Simulation summary

Within r²SCAN, Ti5NbCo4 (space group P4/mmm) is found to have a ρλ along the worst axis of 21.7 ×10⁻¹⁶ Ω m² and a spin polarisation of the current of 27 %.
Within r²SCAN, Th2IrAs2 (space group P63/mmc) is found to have a ρλ along the worst axis of 30.5 ×10⁻¹⁶ Ω m².
Within r²SCAN, SrZn6 (space group Pnma) is found to have a ρλ along the worst axis of 36.5 ×10⁻¹⁶ Ω m².
PbPt2O4 (space group P-1) was studied in r²SCAN, where its ρλ along the worst axis equals 49.4 ×10⁻¹⁶ Ω m².